[r2SCAN] FePt8 (I4/mmm, tetragonal): modulus of rigidity (G) = 87.0 GPa, Young's modulus = 235 GPa, Poisson ratio (ν) = 0.35, ρ = 19.9 g cm⁻³, incompressibility K = 261 GPa, A^U = 0.45
[r2SCAN] LiZn2F5 (Cmcm, orthorhombic): d_NN(Li–F) = 1.87 Å, d_NN(Zn–F) = 1.96 Å
[B3LYP] Cs2KMnF6 (Fm-3m, cubic) (remark: in the listed cell's axes, as a mean over any domains of the calculated I4/mmm structure): elastic stiffness constant C11 = 59.2 GPa, elastic stiffness constant C12 = 19.2 GPa, elastic stiffness constant C13 = 19.2 GPa, elastic stiffness constant C33 = 59.2 GPa, elastic stiffness constant C44 = 14.4 GPa, elastic stiffness constant C66 = 14.4 GPa
[r2SCAN] Cu2CdSiSe4 (Pmn21): Cu-projected mean phonon frequency = 116 cm^-1, Cd-projected mean phonon frequency = 95 cm^-1, Si-projected mean phonon frequency = 351 cm^-1, Se-projected mean phonon frequency = 159 cm^-1
[r2SCAN] Sr3GaAlSi2 (Imm2, orthorhombic): L* (CIELAB colour) = 71, a* (CIELAB colour) = -2, b* (CIELAB color) = 0.00, chroma C* = 2
[r2SCAN+U] CrHfTaO6 (P42nm, tetragonal), T = 300 K: lattice contribution to the thermal conductivity parallel to a = 11 W/(m·K), lattice thermal conductivity along [010] = 11 W/(m·K), LTC along the c-axis = 12 W/(m·K)
[r2SCAN] KMnO4 (100) (Pnma, orthorhombic), outermost layer O, subsurface Mn, 2 O and KO: shift of the outer O atoms toward the vacuum, relative to the slab midplane = 0.06 Å
[r2SCAN] FeB-type YNi: F_vib including zero-point energy at 50 K = 23 meV atom⁻¹, F_vib including zero-point energy at 100 K = 18 meV atom⁻¹, F_vib including zero-point energy at 200 K = -5 meV atom⁻¹, F_vib including zero-point energy at 298 K = -40 meV atom⁻¹, F_vib including zero-point energy at 600 K = -191 meV atom⁻¹, F_vib including zero-point energy at 1000 K = -451 meV atom⁻¹